DFT results

formula; symmetry; method; remark; result
CaLaAuNi; Amm2; DFT (PBEsol); -; conventional cell volume (Z = 2) 189.3 Å³
CaNiSn₃; I4mm, tetragonal; HSE06 hybrid DFT; -; "volume of the unit cell 236.6 Å³; number of atoms in the cell 10"
Pb2AsTaO6; Amm2; DFT (PBEsol); -; volume of the conventional unit cell (Z = 2) 291.7 Å³
GeHf₂O₈Sn; Immm, orthorhombic; DFT (PBE); -; "unit cell volume 288.7 Å³; number of formula units Z 2"
wurtzite BAs; P63mc; PET-MAD-S 1.6 (machine-learned potential); -; "volume of the unit cell 54.89 Å³; number of formula units Z 2; volume per atom 13.72 Å³"
GaInP₂; P3m1, trigonal; PBEsol+D3(BJ); -; "unit cell volume 89.20 Å³; number of formula units Z 1"
BiMg₂Te₂; P3̄m1, trigonal; r2SCAN+rVV10; -; "unit cell volume 338.4 Å³; number of atoms in the cell 10"
ScGeTe3; P-31m; r2SCAN+rVV10; -; "cell volume 311.3 Å³; number of formula units Z 2"
HfRu₂Si; Fm3̄m, cubic; r2SCAN meta-GGA; -; "unit cell volume 231.7 Å³; number of atoms in the cell 16"
CdMg₂Te₅Zn₂; R3m, rhombohedral; PET-OMat-S (machine-learned potential); -; "conventional cell volume (hexagonal axes) 986.4 Å³; number of formula units Z 3"
C₂TaTi; R3̄m, rhombohedral; PET-OMAD-S (machine-learned potential); -; unit cell volume (hexagonal axes, Z = 3) 125.0 Å³
Al₂CaF₂O₈Si₂Sr; C2, monoclinic; SevenNet-0+D3(BJ) (machine-learned potential); -; "volume of the unit cell (32 atoms) 358.4 Å³; volume per atom 11.20 Å³"
Au₂Ga₂O₄Si; P1, triclinic; r2SCAN meta-GGA; -; "cell volume 897.8 Å³; number of atoms in the cell 63"
full-Heusler Co₂MnSn; -; HSEsol; -; unit cell volume (Z = 4) 214.8 Å³
Y2GeSiO7; Cm; SevenNet-0+D3(BJ) (machine-learned potential); -; volume of the conventional unit cell (Z = 2) 302.7 Å³
CsHP; P1, triclinic; AM05; -; "unit cell volume 197.2 Å³; number of formula units Z 2; volume per atom 32.87 Å³"
CsIO₃ (cesium iodate); R3m, rhombohedral; RPBE; -; volume of the unit cell (hexagonal axes, Z = 3) 398.4 Å³
Ti3Rh5; P4/mmm; SevenNet-l3i5 (machine-learned potential); doubtful: it relaxed to a cell whose proportions differ from the given one's by over 8%; cell volume V (8 atoms) 118.9 Å³
CsIO₆Sn; P312, trigonal; HSE06 hybrid DFT; -; "unit-cell volume 166.2 Å³; number of formula units Z 1; volume per atom 18.47 Å³"
orthorhombic perovskite lanthanum indate; -; PET-OMAD-S (machine-learned potential); -; "cell volume V (20 atoms) 284.2 Å³; volume per atom 14.21 Å³"
I₃Sc₂; C2/m, monoclinic; r2SCAN+rVV10; -; "cell volume 685.6 Å³; number of formula units Z 4"
AsCTaTi; P3̄m1, trigonal; r2SCAN meta-GGA; -; "unit cell volume 109.8 Å³; number of atoms in the cell 8; volume per atom 13.73 Å³"
SSb₄Sc₅; I4/m, tetragonal; r2SCAN meta-GGA; -; unit cell volume (20 atoms) 477.8 Å³
InN₄Sc₃; P2₁/m, monoclinic; DFT (PBE); -; unit cell volume (16 atoms) 189.8 Å³